DFT results

[rMS-RPBEl] (010)-oriented Fr₂Na₃Br₅ surface in No. 12, t_film = 7.0 Å: surface ionisation energy = 5.54 eV
[DFT (r2SCAN)] Sc5Pt3 in P63/mcm: worst-axis ρ_0λ = 27.2 ×10⁻¹⁶ Ω m²